{"formula": "Sc2IrPd3Si4", "sg": "P-4m2", "xc": "DFT-r2SCAN", "cell volume V [Å³]": 159.2, "number of atoms in the cell": 10}
{"formula": "In2GaSbN4", "sg": "Amm2", "xc": "r2SCAN-L", "cell volume V (16 atoms) [Å³]": 237.9, "volume per atom [Å³]": 14.87}
{"formula": "tetragonal pentatantalum trisilicide", "xc": "DFT (LDA)", "cell volume V (32 atoms) [Å³]": 493.3}
{"formula": "Li3Mg2SbTe2", "sg": "P63mc", "xc": "DFT-r2SCAN", "cell volume [Å³]": 424.5, "number of formula units Z": 2}
{"formula": "MgGeP2", "sg": "I-42d", "xc": "DFT-r2SCAN", "volume of the conventional unit cell (Z = 4) [Å³]": 353.8}
{"formula": "Ti12MgPb7O32", "sg": "Cm", "xc": "HSE06+D3", "unit cell volume (104 atoms) [Å³]": 1366, "volume per atom [Å³]": 13.13}
{"formula": "TiCu2MgS4", "sg": "I-4", "xc": "DFT-r2SCAN", "unit cell volume (Z = 2) [Å³]": 313.0}
{"formula": "HoSeBr", "sg": "Pmmn", "xc": "r2SCAN+D4", "volume of the conventional unit cell (6 atoms) [Å³]": 184.0}
{"formula": "Cr6FeCo5", "sg": "Immm", "xc": "DFT-PBEsol", "volume of the unit cell [Å³]": 264.3, "number of formula units Z": 2}
{"formula": "metallic silver (Ag)", "xc": "DFT-PBE", "unit-cell volume [Å³]": 71.30, "number of atoms in the cell": 4}
{"formula": "BaSbSi", "sg": "P-6m2", "xc": "PET-OMat-S (machine-learned potential)", "unit-cell volume (3 atoms) [Å³]": 96.30}
{"formula": "SnSb2Te4", "sg": "R-3m", "xc": "optB88-vdW", "cell volume V (hexagonal axes, 21 atoms) [Å³]": 727.8}
{"formula": "Al5BP6", "sg": "Cm", "xc": "DFT-PBEsol", "unit cell volume (24 atoms) [Å³]": 449.7}
{"formula": "K3Cr11S18", "sg": "C2/m", "xc": "DFT-r2SCAN", "unit-cell volume [Å³]": 1209, "number of formula units Z": 2}
{"formula": "Ag2AuPdSc2", "sg": "Amm2", "xc": "DFT-HSE06", "volume of the conventional unit cell (12 atoms) [Å³]": 218.4}
{"formula": "Fe3Ga2", "sg": "R-3m", "xc": "MACE-MPA-0 (machine-learned potential)", "unit cell volume (hexagonal axes) [Å³]": 423.7, "number of formula units Z": 6}
{"formula": "Ga2Sc5", "sg": "Ibam", "xc": "DFT-r2SCAN", "volume of the unit cell (Z = 4) [Å³]": 600.0}
{"formula": "Mg2PbHgTe4", "sg": "C2/m", "xc": "SG4", "unit-cell volume (16 atoms) [Å³]": 444.9}
{"formula": "Mn8Sr5Ba4GeO27", "sg": "R-3m", "xc": "DFT-r2SCAN", "conventional cell volume (hexagonal axes, 135 atoms) [Å³]": 1723, "volume per atom [Å³]": 12.76}
{"formula": "Zn16PtY2", "sg": "R3m", "xc": "r2SCAN+rVV10", "unit cell volume (hexagonal axes, 57 atoms) [Å³]": 869.8, "volume per atom [Å³]": 15.26}
{"formula": "HgTi3O", "sg": "Pm-3m", "xc": "DFT-r2SCAN", "unit cell volume [Å³]": 73.20, "number of formula units Z": 1, "volume per atom [Å³]": 14.64}
{"formula": "Fe2WCSn", "sg": "P4/mmm", "xc": "r2SCAN+rVV10", "unit-cell volume [Å³]": 64.88, "number of atoms in the cell": 5}
{"formula": "InBe2CuTe4", "sg": "I-42m", "xc": "HSE06+D3", "volume of the unit cell [Å³]": 399.7, "number of formula units Z": 2, "volume per atom [Å³]": 24.98}
{"formula": "SnGa2MgN4", "sg": "I-42m", "xc": "r2SCAN+rVV10", "unit cell volume [Å³]": 199.8, "number of formula units Z": 2, "volume per atom [Å³]": 12.49}
{"formula": "PbLa2CdO6", "sg": "R3", "xc": "DFT (LDA)", "volume of the conventional unit cell (hexagonal axes, Z = 3) [Å³]": 439.1}
{"formula": "Zn2TeSe", "sg": "P-4m2", "xc": "PET-OMAD-S (machine-learned potential)", "unit cell volume (4 atoms) [Å³]": 100.5}
{"formula": "BiVO8Se2", "sg": "P21/c", "xc": "vdW-DF2", "volume of the unit cell (Z = 8) [Å³]": 1443}
{"formula": "4H-Cu", "sg": "P63/mmc", "xc": "SevenNet-l3i5 (machine-learned potential)", "unit-cell volume [Å³]": 47.14, "number of atoms in the cell": 4}
{"formula": "L12 InMg3", "xc": "DFT-r2SCAN", "cell volume (4 atoms) [Å³]": 88.92}
{"formula": "IrSi2", "sg": "Cmce", "xc": "DFT-r2SCAN", "cell volume (24 atoms) [Å³]": 352.1}
{"formula": "Fe31RhPd32", "sg": "I4/mmm", "xc": "DFT-r2SCAN", "cell volume (128 atoms) [Å³]": 1759, "volume per atom [Å³]": 13.74}
{"formula": "InKF3", "sg": "R-3", "xc": "vdW-DF", "cell volume (hexagonal axes, 30 atoms) [Å³]": 606.5}